Simulation summary

1. Y4AsP3 (Pm-3m): GGA-PBEsol unit cell volume 179.4 Å³, number of formula units Z 1
2. Bi4STeSe4 (Cm): HSE06+D3 unit cell volume 594.0 Å³, number of atoms in the cell 20
3. elemental tantalum (Ta) (Im-3m): CHGNet 0.3.0 (machine-learned potential) unit cell volume (2 atoms) 36.72 Å³, volume per atom 18.36 Å³
4. Y2Au2ZnHg2 (P-1): GGA-PBEsol unit cell volume (7 atoms) 146.7 Å³
5. MgAg2SiTe3S (Cm): r²SCAN unit cell volume 456.4 Å³, number of atoms in the cell 16
6. vanadium(II) oxide (VO) (Pmmn): HSE06 unit cell volume 39.40 Å³, number of formula units Z 2
7. hafnium tungstate (HfW2O8) (P-3m1): LDA unit cell volume 170.0 Å³, number of atoms in the cell 11
8. Ba2TaO3N (Immm): HSE06 unit cell volume 225.7 Å³, number of formula units Z 2, volume per atom 16.12 Å³